{"compound": "ZrTiGa", "space_group": "P63/mmc", "method": "r2SCAN meta-GGA", "color coordinate L*": 77, "CIE 1976 a* coordinate": -1, "b* value": 0.00, "CIELAB chroma C*": 1}
{"compound": "CaLa₂Zn₂", "space_group": "Cmcm, No. 63", "method": "r2SCAN meta-GGA", "color coordinate L*": 84, "CIE 1976 a* coordinate": -2, "b* value": 2, "CIELAB chroma C*": 2}
{"compound": "Mg₂Au₈Sn", "space_group": "Immm, No. 71", "method": "r2SCAN meta-GGA", "color coordinate L*": 88, "CIE 1976 a* coordinate": -2, "b* value": 5, "CIELAB chroma C*": 5}
{"compound": "Nb₁₂Sn₃As", "space_group": "Pmmm, No. 47", "method": "r2SCAN meta-GGA", "color coordinate L*": 80, "CIE 1976 a* coordinate": -1, "b* value": 2, "CIELAB chroma C*": 2}
{"compound": "RhCuZn₂", "space_group": "P4/mmm, No. 123", "method": "r2SCAN meta-GGA", "color coordinate L*": 76, "CIE 1976 a* coordinate": -2, "b* value": -1, "CIELAB chroma C*": 2}
{"compound": "Ca₃Cu₂Ga₃", "space_group": "Cmcm, No. 63", "method": "r2SCAN meta-GGA", "color coordinate L*": 83, "CIE 1976 a* coordinate": -2, "b* value": 6, "CIELAB chroma C*": 6}
{"compound": "EuMn₄Al₈", "space_group": "I4/mmm, No. 139", "method": "r2SCAN meta-GGA", "color coordinate L*": 75, "CIE 1976 a* coordinate": 3, "b* value": -1, "CIELAB chroma C*": 3}
{"compound": "Nb₃AuC₂", "space_group": "P6₃/mmc, No. 194", "method": "r2SCAN meta-GGA", "color coordinate L*": 80, "CIE 1976 a* coordinate": 0.00, "b* value": 7, "CIELAB chroma C*": 7}
{"compound": "Ti₄PdAg", "space_group": "P4/mmm, No. 123", "method": "r2SCAN meta-GGA", "color coordinate L*": 82, "CIE 1976 a* coordinate": -2, "b* value": 3, "CIELAB chroma C*": 3}
{"compound": "LaSc₄Ga₅", "space_group": "P4/mmm, No. 123", "method": "r2SCAN meta-GGA", "color coordinate L*": 80, "CIE 1976 a* coordinate": 0.00, "b* value": 0.00, "CIELAB chroma C*": 0.00}
{"compound": "Hf₂Al₃Ge₃", "space_group": "P-4m2, No. 115", "method": "r2SCAN meta-GGA", "color coordinate L*": 80, "CIE 1976 a* coordinate": 0.00, "b* value": -1, "CIELAB chroma C*": 1}
{"compound": "Ca₂In₄Sn₃", "space_group": "C2/m, No. 12", "method": "r2SCAN meta-GGA", "color coordinate L*": 90, "CIE 1976 a* coordinate": 0.00, "b* value": 1, "CIELAB chroma C*": 1}